First-principles data

| formula | space group | case | functional | remark | result |
|---|---|---|---|---|---|
| Sr14CaLa | P4/mmm | - | r2SCAN meta-GGA | - | cell volume per atom 54.9 A^3/atom |
| KCaCrF6 | P-31c | - | r2SCAN+U | - | cell volume per atom 16.6 A^3/atom |
| Li2InGaSe2Te2 | Fmm2 | - | PET-OMAD-S+D3(BJ) (machine-learned potential) | - | energy difference ΔE with respect to the C2 ordered configuration 9.932 meV atom⁻¹ |
| a-Hf33.33O66.67 | - | B at the Hf position, ⟨…⟩ over sites | HSE06 hybrid DFT | this method missed its lab check; a learned potential made the glass; only 3 of 6 sites gave a value | vertical CTL (0 → -1) vs. VBM 2.79 eV; vertical charge transition level below the CBM, charge 0 to -1 2.75 eV |
| Ca3Mg3In8 | C2/m | neutral Mg vacancy defect (next to 4 In and 4 Mg), 28 atoms/cell | optB88-vdW | - | D(E) averaged from about 0.4 eV below to about 0.4 eV above EF 0.376 states/eV per atom |
| KAgBeF5 | C2/c | - | r2SCAN meta-GGA | - | ΔEf -2.58 eV/atom |
| ZrRu6Ga5 | Cmmm | - | r2SCAN meta-GGA | - | Zr-4d N(EF) per eV per Zr atom 0.22; Ru-4d N(EF) per eV per Ru atom 1.32; Ga-4s N(EF) per eV per Ga atom 0.024; Ga-4p N(EF) per eV per Ga atom 0.16 |
| ZrRhGe | Pnma | - | r2SCAN+rVV10 | - | net spin moment 0.00 Bohr magnetons per atom |
| BaCa5Te6 | C2/m | - | r2SCAN meta-GGA | - | r2SCAN band gap before spin-orbit correction 1.90 eV |
| Ce2N2Te | I4/mmm | - | r2SCAN meta-GGA | - | compression modulus 80 GPa |
| Mg4Pt2AgAu | R-3m | - | r2SCAN meta-GGA | - | average Mg Bader charge 1.62 e; average Pt Bader charge -2.05 e; average Ag Bader charge -0.86 e; average Au Bader charge -1.50 e |
| C9H10CeNO12 | P-1 | - | HSE06 hybrid DFT | - | computed E_gap 2.51 eV |
| KCu2MoBr8 | P-1 | - | r2SCAN+U+rVV10 | - | m*_DOS (electrons) 4.5 m0; Nc at 300 K 2.4e+20 per cm³; separation between the lowest conduction band and the next one of the same spin 0.12 eV; mh* 4.8 m0; mh* (DOS) 7.4 m0; valence band effective density of states Nv at 300 K 5e+20 per cm³ |
| FeV(P2O7)2 | P1 | - | r2SCAN+U | - | shear modulus μ 41.2 GPa; Young's modulus 102 GPa; Poisson ratio 0.24; mass density 2.95 g/cm3; K 54.8 GPa; A^U 2.1 |
| Fe3IrSi4 | R3 | - | DFT (PBEsol) | - | cell length a 6.358 Å; length of lattice vector c 7.825 Å |
| Si3PH9 | P2_1/c | - | r2SCAN+rVV10 | - | compression modulus 7 GPa |